formula, symmetry, method, result
Sc4Rh5Al, P4/mmm, DFT-r2SCAN, nearest neighbours (Rh–Al) 2.65 Å; nearest neighbours (Sc–Rh) 2.76 Å
ScCo6Sn6, P6/mmm, DFT-r2SCAN, nearest neighbours (Co–Sn) 2.62 Å; nearest neighbours (Sc–Sn) 2.84 Å
AlC4N2H4Br3, C2/c, r2SCAN+rVV10, nearest neighbours (C–H) 1.08 Å; nearest neighbours (C–N) 1.34 Å; nearest neighbours (Al–N) 2.13 Å; nearest neighbours (Al–Br) 2.33 Å
Sc2MgHf, P4/mmm, DFT-r2SCAN, nearest neighbours (Sc–Hf) 3.15 Å; nearest neighbours (Sc–Mg) 3.24 Å
Ni2RhPtGe2, P4mm, DFT-r2SCAN, nearest neighbours (Ni–Ge) 2.37 Å; nearest neighbours (Rh–Ge) 2.42 Å; nearest neighbours (Pt–Ge) 2.44 Å
VNi2B4, Immm, DFT-r2SCAN, nearest neighbours (B–B) 1.73 Å; nearest neighbours (Ni–B) 2.09 Å; nearest neighbours (V–B) 2.28 Å
HfZrTiIn, P4/nmm, DFT-r2SCAN, nearest neighbours (Hf–Hf) 3.02 Å; nearest neighbours (Ti–Ti) 3.02 Å; nearest neighbours (Zr–In) 3.02 Å
Co9FeO20, P-1, r2SCAN+U+rVV10, nearest neighbours (Co–O) 1.84 Å; nearest neighbours (Fe–O) 1.86 Å